formula  symmetry  method  result
Sr4LaMg5  P4/mmm  r2SCAN meta-GGA  E$_{hull}$ 38 meV per atom; cohesive energy 2.02 eV per atom; density of states at the Fermi energy 0.86 per eV per atom; unrenormalized Sommerfeld coefficient γ$_{0}$ 20.2 mJ/(mol K²); volumetric mass density 2.83 g/cc
CuInTeS  R3m  r2SCAN+rVV10  E$_{hull}$ 102 meV per atom; cohesive energy 3.47 eV per atom; density of states at the Fermi energy 0.22 per eV per atom; unrenormalized Sommerfeld coefficient γ$_{0}$ 2.08 mJ/(mol K²); volumetric mass density 5.49 g/cc; formation energy with SOC -0.379 eV per atom
Ba$_{2}$PdP$_{2}$  C2/m  r2SCAN+rVV10  E$_{hull}$ 58 meV per atom; cohesive energy 4.31 eV per atom; density of states at the Fermi energy 0.50 per eV per atom; unrenormalized Sommerfeld coefficient γ$_{0}$ 5.90 mJ/(mol K²); volumetric mass density 5.56 g/cc
In4GaBi  P4/mmm  r2SCAN meta-GGA  E$_{hull}$ 113 meV per atom; cohesive energy 2.37 eV per atom; density of states at the Fermi energy 0.44 per eV per atom; unrenormalized Sommerfeld coefficient γ$_{0}$ 6.24 mJ/(mol K²); volumetric mass density 7.81 g/cc; formation energy with SOC 0.077 eV per atom
ScTa$_{2}$Co$_{9}$  R$\bar{3}$m  r2SCAN meta-GGA  E$_{hull}$ 49 meV per atom; cohesive energy 5.30 eV per atom; density of states at the Fermi energy 1.03 per eV per atom; unrenormalized Sommerfeld coefficient γ$_{0}$ 29.2 mJ/(mol K²); volumetric mass density 10.15 g/cc; formation energy with SOC -0.091 eV per atom
Hf$_{2}$Mn$_{3}$Ga  P6$_{3}$/mmc  r2SCAN meta-GGA  E$_{hull}$ 0.0 meV per atom; cohesive energy 4.51 eV per atom; density of states at the Fermi energy 0.74 per eV per atom; unrenormalized Sommerfeld coefficient γ$_{0}$ 10.50 mJ/(mol K²); volumetric mass density 10.01 g/cc; formation energy with SOC -0.308 eV per atom
Co$_{5}$Ga  Cmmm  r2SCAN meta-GGA  E$_{hull}$ 20 meV per atom; cohesive energy 4.46 eV per atom; density of states at the Fermi energy 0.96 per eV per atom; unrenormalized Sommerfeld coefficient γ$_{0}$ 13.56 mJ/(mol K²); volumetric mass density 8.89 g/cc
MgNi$_{8}$  I4/mmm  r2SCAN meta-GGA  E$_{hull}$ 60 meV per atom; cohesive energy 4.32 eV per atom; density of states at the Fermi energy 1.03 per eV per atom; unrenormalized Sommerfeld coefficient γ$_{0}$ 21.87 mJ/(mol K²); volumetric mass density 8.25 g/cc